First-principles data

1. C in Fd-3m, P on C's site next to interstitial C: DFT-r2SCAN (remark: P_C–C_i(+1) is lower with its parts further apart) Eb (positive if bound) for (P_C–C_i)^• formed from P_C^• + C_i^× 1.03 eV
2. Sc3Sb2S in P-3m1, (10-10) surface, 13.6 Å film: DFT-HSE06 workfunction 3.49 eV
3. Heusler Fe2TiSn in Fm-3m, (331) surface plane: r2SCAN+rVV10 workfunction 4.16 eV
4. SrSnGeO5 in C2/c: r2SCAN+rVV10 E_form -2.36 eV atom⁻¹
5. HfV2N3 in P-6m2: HSE12s theoretical VBM–CBM gap 0.00 eV
6. CaLa5In3 in P-62m: DFT-r2SCAN La 5d PDOS per atom integrated over occupied states 2.2, La 5d-band center vs. EF (occupied states) -1.23 eV, La 4f PDOS per atom integrated over occupied states 0.1, La 4f-band center vs. EF (occupied states) -0.77 eV, In 5s PDOS per atom integrated over occupied states 1.2, In 5s-band center vs. EF (occupied states) -5.13 eV
7. half-Heusler ScNiSb: DFT-r2SCAN largest longitudinal piezoelectric stress constant 0.04 C m⁻², maximum longitudinal piezoelectric strain coefficient 0.3 pC/N, largest shear piezoelectric modulus d 0.5 pC/N, magnitude of the hydrostatic piezoelectric coefficient dh 0.0 pC/N, maximum longitudinal piezoelectric voltage coefficient 1.6 mV m/N, maximum piezoelectric coupling k² for the thickness mode 0.0 %
8. CoPd in Pmma: DFT-r2SCAN Pd NQCC (absolute value) 8.68 MHz, highest-frequency Pd NQR line 2.40 MHz
9. Cu2HfTe3 in C2/m: HSE06 with spin–orbit coupling Seebeck coefficient along the most conductive principal axis at 300 K without doping 192 μV/K, Seebeck coefficient along the most conductive principal axis at 600 K without doping 43 μV/K, Seebeck coefficient α without doping (second most conductive axis, T = 300 K) 474 μV/K, Seebeck coefficient α without doping (second most conductive axis, T = 600 K) 128 μV/K, Seebeck coefficient α without doping (second most conductive axis, T = 900 K) 66 μV/K
10. CaLa2CoO6 in P-1: r2SCAN+U average QTAIM charge of Ca 1.52 e, average QTAIM charge of La 2.13 e, average QTAIM charge of Co 1.70 e, average QTAIM charge of O -1.25 e
11. Na3EuBr6 in R3: r2SCAN+rVV10 effective density of states in the valence band at 300 K 4.7e+19 per cm³, separation of the two highest valence bands in the VBM spin channel 0.01 eV, energy separation between the spin-up and spin-down valence-band maxima 0.24 eV
12. Rb3Bi2ScSe6 in C2/m: r2SCAN with spin–orbit coupling spin-orbit-induced spin splitting in the valence band 0.00 meV, spin-splitting parameter α of the valence band 0.00 eV Å, spin-orbit-induced spin splitting in the conduction band 0.00 meV, conduction band spin splitting parameter αc 0.00 eV Å
13. Sc4RuCu2Ga in R-3m, (11-20) surface plane, terminated by Sc4RuCu2Ga over Sc4RuCu2Ga: DFT-r2SCAN isotropic part of the surface stress tensor (positive for tension) 1.7 N/m
14. InGaP2 in Pmn21: DFT-PBEsol lowest zone-centre optic mode frequency (negative when imaginary) 51.57 cm^-1, average κL at 300 K 37.44 W m-1 K-1, average κL at 300 K (isotopically pure) 38.35 W m-1 K-1
15. RuF2I2 in Cmmm: DFT (LDA) (remark: not the ground state) largest single-site spin moment (m_max) 0.344 μ_B
16. NdNi2Sb2 in P4/nmm, (100) surface, 4.4 Å film: DFT-PBEsol surface energy 0.84 J/m2
17. La2Ir3AlSi4 in P-4m2: DFT-r2SCAN volume per atom 18.0 Å³/atom
18. Be2Zn3CdSe4Te2 in P1: DFT-r2SCAN volume per atom 23.5 Å³/atom
19. RbNa2Au3As2 in R-3m: r2SCAN+rVV10 CBM effective mass 0.22 m₀
20. BaMnSi2S6 in C2/c, at 300 K: DFT-r2SCAN phonon thermal conductivity (κph) 1.4 W m-1 K-1, isotopically pure κph 1.4 W m-1 K-1, κL at 100 nm grain size 1.1 W m-1 K-1, lattice thermal diffusivity 0.86 mm²/s, isochoric heat capacity Cv 1.59 MJ/(m³ K), specific-heat-weighted anharmonic phonon linewidth in percent of frequency 3.2
21. AuZn3 in Pm-3m: AM05 (remark: without LO-TO splitting) highest-frequency Γ mode without LO–TO splitting 179 cm^-1
22. BAsSe4 in I-4: r2SCAN+rVV10 energy separation between the two highest valence bands 0.49 eV
23. CsRbOsF6 in P312: DFT-r2SCAN Cs 5p PDOS per atom integrated over occupied states 6.0, band center ε_5p − E_VBM of occupied Cs states -8.48 eV, Rb 4p PDOS per atom integrated over occupied states 6.0, band center ε_4p − E_VBM of occupied Rb states -10.90 eV, Os 5d PDOS per atom integrated over occupied states 5.4, band center ε_5d − E_VBM of occupied Os states -4.03 eV
24. InAl2Sb3 in Cc, electron transport: HSE06 with spin–orbit coupling Seebeck coefficient S at T = 600 K and doping concentration 1e+18 cm⁻³ -593 μV/K, Seebeck coefficient S at T = 600 K and doping concentration 1e+19 cm⁻³ -396 μV/K, Seebeck coefficient S at T = 600 K and doping concentration 1e+20 cm⁻³ -215 μV/K, Seebeck coefficient S at T = 600 K and doping concentration 1e+21 cm⁻³ -88 μV/K
25. NaPb in I4_1/acd: DFT-r2SCAN NN Pb–Pb separation 3.14 Å, minimum Na–Pb interatomic distance 3.39 Å
26. SrMg2FeH8 in P-3m1, at a temperature of 300 K: DFT-r2SCAN phonon thermal conductivity along the a axis 8.3 W m-1 K-1, lattice contribution to the b-axis thermal conductivity 8.3 W m-1 K-1, phonon thermal conductivity parallel to c 4.8 W m-1 K-1
27. Cs2PuBr4 in I4/mmm: r2SCAN+rVV10 site-projected magnetic moment of Pu 5.42 μ_B
28. Sc5Rh4Cu in P4/mmm: DFT-r2SCAN Sc 3d PDOS at EF (states/eV/Sc atom) 0.33, Rh 4d PDOS at EF (states/eV/Rh atom) 0.18, Cu 3d PDOS at EF (states/eV/Cu atom) 0.12
29. C17H17BrClNO3 in P-1: r2SCAN+rVV10 Br NQCC (absolute value) 551 MHz, highest-frequency Br NQR line 276 MHz, electric field gradient Vzz at Cl 34.3 ×10²¹ V/m², η of the EFG at Cl 0.05, Cl NQCC (absolute value) 67.8 MHz, highest-frequency Cl NQR line 33.9 MHz
30. Cu3TaTe3Se in R3m: r2SCAN and r2SCAN+rVV10 (remark: signs depend on the cell's orientation) ionic part of the EO coefficient r22 0.26 pm/V, ionic part of the EO coefficient r33 -0.36 pm/V, ionic part of the EO coefficient r51 0.03 pm/V, ionic part of the EO coefficient r13 0.26 pm/V
31. Ti10Ga3Sb3 in P-62m: r2SCAN+rVV10 ρ_calc 6.29 g/cm³, formation energy with respect to competing phases 50 meV/atom, cohesive energy 4.73 eV atom⁻¹, electronic DOS g(EF) 0.60 per eV per atom
32. U3O8 in P-31m: DFT-PBEsol E_form -2.94 eV atom⁻¹ [expt.: U3O8 (α, Amm2): formation enthalpy -854.1 kcal/mol, or -3.367 eV/atom (298 K, combustion calorimetry)]